{"formula": "CoInCu2Se4", "sg": "I-42m", "xc": "r2SCAN+rVV10", "remark": "another spin order may be lower", "total magnetic moment [μB/formula unit]": 2.28}
{"formula": "Cd2BiI7", "sg": "R-3", "xc": "r2SCAN+rVV10", "total magnetic moment [μB/formula unit]": 0.00}
{"formula": "PdPtNi2", "sg": "R-3m", "xc": "DFT-PBEsol", "remark": "another spin order may be lower", "total magnetic moment [μB/formula unit]": 2.09}
{"formula": "Ru6Ti6AsP5", "sg": "Imm2", "xc": "DFT-r2SCAN", "total magnetic moment [μB/formula unit]": 0.00}
{"formula": "Mn3Cu3Se8", "sg": "R-3m", "xc": "DFT-r2SCAN", "total magnetic moment [μB/formula unit]": 8.98}
{"formula": "mercuric fluoride", "sg": "P-3m1", "xc": "r2SCAN+rVV10", "total magnetic moment [μB/formula unit]": 0.00}
{"formula": "AgErTe2", "sg": "P-421m", "xc": "DFT-HSE06", "remark": "other calculations of this phase find no net moment", "total magnetic moment [μB/formula unit]": 3.0}
{"formula": "PtFe2Ni5", "sg": "Cmmm", "xc": "DFT-PBEsol", "remark": "another spin order may be lower", "total magnetic moment [μB/formula unit]": 8.87}